{"formula": "EuNi2Si2", "sg": "I4/mmm", "xc": "r2SCAN", "volume of the conventional unit cell [Å³]": 155.5, "number of atoms in the cell": 10}
{"formula": "orthorhombic BiPdIr2O6", "sg": "No. 65", "xc": "r2SCAN", "volume of the unit cell [Å³]": 242.6, "number of atoms in the cell": 20, "volume per atom [Å³]": 12.13}
{"formula": "tetragonal ScPdAg", "sg": "No. 107", "xc": "HISS", "volume of the unit cell (Z = 2) [Å³]": 107.3, "volume per atom [Å³]": 17.88}
{"formula": "monoclinic CoSnO4", "sg": "No. 14", "xc": "r2SCAN+U+rVV10", "volume of the unit cell [Å³]": 122.9, "number of atoms in the cell": 12, "volume per atom [Å³]": 10.24}
{"formula": "cubic Ca3MgO", "sg": "No. 221", "xc": "r2SCAN", "conventional cell volume [Å³]": 122.5, "number of atoms in the cell": 5}
{"formula": "HfRe2", "sg": "P63/mmc", "xc": "rev-vdW-DF2", "unit cell volume [Å³]": 205.0, "number of atoms in the cell": 12}
{"formula": "orthorhombic WSb2", "sg": "No. 58", "xc": "PBEsol", "unit cell volume (6 atoms) [Å³]": 135.3, "volume per atom [Å³]": 22.56}
{"formula": "trigonal TaTi5C3", "sg": "No. 157", "xc": "HSE06", "cell volume [Å³]": 118.2, "number of atoms in the cell": 9}
{"formula": "monoclinic CaBi2O4", "sg": "No. 12", "xc": "PBEsol", "cell volume V (Z = 2) [Å³]": 239.6}
{"formula": "tetragonal Ca2ZrTiO6", "sg": "No. 87", "xc": "WC", "cell volume (20 atoms) [Å³]": 241.4}
{"formula": "rhombohedral FeRh2In", "sg": "No. 166", "xc": "SevenNet-0 (machine-learned potential)", "remark": "not the ground state", "cell volume (hexagonal axes, Z = 3) [Å³]": 184.1}
{"formula": "hexagonal CdTe", "sg": "No. 186", "xc": "PBE", "conventional cell volume [Å³]": 145.8, "number of formula units Z": 2}
{"formula": "Pb4SSe3", "sg": "R-3m", "xc": "PET-MAD-S 1.6 (machine-learned potential)", "cell volume (hexagonal axes, 24 atoms) [Å³]": 692.5}
{"formula": "Li2H2OS", "sg": "Pm", "xc": "LDA", "conventional cell volume [Å³]": 60.50, "number of formula units Z": 1, "volume per atom [Å³]": 10.08}
{"formula": "NaLiTaNbO6", "sg": "R3", "xc": "PBEsol", "cell volume (hexagonal axes) [Å³]": 340.4, "number of atoms in the cell": 30}
{"formula": "t-Fe3B", "sg": "No. 82", "xc": "r2SCAN", "cell volume (Z = 8) [Å³]": 316.2}
{"formula": "rhombohedral BaB2HfO6", "sg": "No. 148", "xc": "PET-MAD-S 1.6 (machine-learned potential)", "volume of the unit cell (hexagonal axes, Z = 3) [Å³]": 390.3}
{"formula": "2H-Au", "xc": "HSE06", "unit cell volume (2 atoms) [Å³]": 35.15, "volume per atom [Å³]": 17.57}
{"formula": "tetragonal LiCa2NSe", "sg": "No. 123", "xc": "PET-MAD-S 1.6+D3(BJ) (machine-learned potential)", "cell volume [Å³]": 90.28, "number of formula units Z": 1}
{"formula": "antiperovskite Cr3PtN", "xc": "LDA", "remark": "not the ground state; doubtful", "volume of the conventional unit cell (5 atoms) [Å³]": 53.62, "volume per atom [Å³]": 10.72}
{"formula": "orthorhombic Ti3Mo5", "sg": "No. 38", "xc": "PET-OMat-S (machine-learned potential)", "cell volume V [Å³]": 254.9, "number of atoms in the cell": 16}
{"formula": "cubic ScMgZrAl", "sg": "No. 216", "xc": "r2SCAN", "unit cell volume [Å³]": 325.9, "number of atoms in the cell": 16, "volume per atom [Å³]": 20.37}
{"formula": "orthorhombic Si3O3N2", "sg": "No. 36", "xc": "r2SCAN", "cell volume [Å³]": 384.3, "number of atoms in the cell": 32}
{"formula": "rocksalt MgSe", "xc": "r2SCAN", "cell volume V (Z = 4) [Å³]": 163.1}
{"formula": "L21 Cu2NiSn", "xc": "BLYP", "unit cell volume (16 atoms) [Å³]": 240.0, "volume per atom [Å³]": 15.00}
{"formula": "trigonal CaGa2O2Se2", "sg": "No. 164", "xc": "r2SCAN+rVV10", "unit cell volume [Å³]": 135.5, "number of formula units Z": 1, "volume per atom [Å³]": 19.36}
{"formula": "tetragonal In2NAs", "sg": "No. 115", "xc": "PW91", "volume of the unit cell (4 atoms) [Å³]": 87.68}
{"formula": "trigonal AuCdSn2", "sg": "No. 164", "xc": "PET-OMAD-S (machine-learned potential)", "cell volume V [Å³]": 97.88, "number of atoms in the cell": 4, "volume per atom [Å³]": 24.47}
{"formula": "CaCu3Co4O12", "sg": "Im-3", "xc": "r2SCAN", "unit-cell volume (40 atoms) [Å³]": 352.0}
{"formula": "orthorhombic CuGe2Te3", "sg": "No. 44", "xc": "PET-OMat-S (machine-learned potential)", "cell volume [Å³]": 308.5, "number of atoms in the cell": 12}
{"formula": "Zr5Mn3", "sg": "P4/mmm", "xc": "PET-OMat-S (machine-learned potential)", "unit cell volume (Z = 1) [Å³]": 143.0}
{"formula": "orthorhombic YNiSi3", "sg": "No. 65", "xc": "RPBE", "cell volume [Å³]": 335.2, "number of formula units Z": 4}